crystal  symmetry  functional  density of states within about 0.4 eV of the Fermi level [states/eV per atom]
Ba3O9ScTa2  P-3m1, no. 164  WC  0.188